formula & space group & method & remark & result \\
\hline
Rb5TeCl3 & P4/mmm & r2SCAN+rVV10 & - & unit-cell volume 651.2 Å³; number of atoms in the cell 18 \\
trigonal cadmium zinc sulfide CdZnS2 & P3m1 & PET-OMAD-S (machine-learned potential) & - & unit cell volume 87.59 Å³; number of formula units Z 1 \\
cubic rubidium silver aluminum bromide Rb2AgAlBr6 & Fm-3m & GGA-PBEsol & - & conventional cell volume (Z = 4) 1180 Å³ \\
Pb3SeTe2 & P3m1 & PET-OMat-S (machine-learned potential) & doubtful: it relaxed to a cell whose proportions differ from the given one's by over 8% & cell volume (Z = 1) 264.6 Å³; volume per atom 44.10 Å³ \\
B20 NiSi & - & PET-OMAD-S (machine-learned potential) & - & unit cell volume (8 atoms) 89.32 Å³ \\
monoclinic zirconium vanadium carbide ZrVC & P21/m & r2SCAN meta-GGA & - & unit cell volume 85.76 Å³; number of atoms in the cell 6 \\
trigonal Al5BN6 & P3m1 & GGA-PBEsol & - & unit cell volume (Z = 1) 117.0 Å³ \\
HfTiS3Se & Cm & rev-vdW-DF2 & - & cell volume V 253.3 Å³; number of formula units Z 2 \\
tetragonal Pd-Cu-In-Sn compound Pd2Cu2InSn & I4mm & HISS & - & unit cell volume (Z = 2) 199.8 Å³ \\
Li2IrPd & R-3m & r2SCAN meta-GGA & - & volume of the unit cell (hexagonal axes, Z = 3) 160.4 Å³; volume per atom 13.37 Å³ \\
cubic vanadium titanium oxide V2Ti2O7 & Fd-3m & N12 & - & cell volume V 866.7 Å³; number of formula units Z 8 \\
TeP2O6ClF & P3 & rev-vdW-DF2 & - & cell volume 179.8 Å³; number of atoms in the cell 11 \\
SnGe2 & P6/mmm & DFT-LDA & - & unit-cell volume (3 atoms) 62.19 Å³ \\
aluminum antimonide AlSb & - & PET-OMAD-S (machine-learned potential) & - & volume of the unit cell 233.2 Å³; number of atoms in the cell 8; volume per atom 29.15 Å³ \\
orthorhombic Ca-La-Ir compound Ca2LaIr & Pnma & vdW-DF-cx & - & cell volume V 466.2 Å³; number of formula units Z 4 \\
Ba4Ga4SnSe12 & P-421c & r2SCAN+rVV10 & - & cell volume V (42 atoms) 1211 Å³ \\
KAg3HfS4 & P-43m & r2SCAN+rVV10 & - & cell volume V (9 atoms) 239.9 Å³ \\
orthorhombic ordered Si0.5Ge0.5 & Pmma & PET-MAD-S 1.6 (machine-learned potential) & - & unit-cell volume 85.58 Å³; number of atoms in the cell 4 \\
hexagonal CrTi6C4Al & P-6m2 & r2SCAN meta-GGA & - & volume of the unit cell 151.7 Å³; number of atoms in the cell 12 \\
cubic Ce-Mn compound CeMn2 & Fd-3m & r2SCAN meta-GGA & - & unit cell volume 471.8 Å³; number of atoms in the cell 24; volume per atom 19.66 Å³ \\
L12 Pt3Zn & Pm-3m & RPBE & - & volume of the unit cell 61.75 Å³; number of formula units Z 1 \\
hexagonal Mn-Co compound MnCo & P-6m2 & DFT-LDA & - & cell volume (Z = 1) 19.61 Å³ \\
tetragonal LuSbSe & I4/mmm & rev-vdW-DF2 & - & unit-cell volume 297.2 Å³; number of atoms in the cell 12 \\
rhombohedral hafnium tungsten carbide HfW2C2 & R-3m & PET-MAD-S 1.6 (machine-learned potential) & - & unit-cell volume (hexagonal axes) 184.6 Å³; number of formula units Z 3; volume per atom 12.31 Å³ \\
orthorhombic lanthanum platinum germanide La2Pt3Ge & Pmm2 & r2SCAN meta-GGA & - & unit-cell volume 136.0 Å³; number of formula units Z 1 \\
trigonal sodium cadmium vanadium fluoride NaCdVF6 & P-31c & PBE+U & - & cell volume V 251.8 Å³; number of formula units Z 2; volume per atom 13.99 Å³ \\
Al & - & GGA-PBEsol & - & unit cell volume (4 atoms) 64.66 Å³ \\
Rh & - & GGA-PBE & - & volume of the conventional unit cell 56.62 Å³; number of atoms in the cell 4 \\
Lu2IrNi3 & R-3m & r2SCAN meta-GGA & - & cell volume (hexagonal axes, Z = 3) 271.4 Å³ \\
cubic Pd-Al compound PdAl & P213 & r2SCAN-L & - & unit cell volume 116.4 Å³; number of atoms in the cell 8; volume per atom 14.54 Å³ \\
monoclinic ordered Cd2Ta0.5Nb0.5N3 & C2 & DFT-LDA & - & cell volume V 344.9 Å³; number of atoms in the cell 24 \\
tetragonal CuEuOSe & P4/nmm & r2SCAN meta-GGA & - & volume of the unit cell 140.6 Å³; number of formula units Z 2; volume per atom 17.57 Å³ \\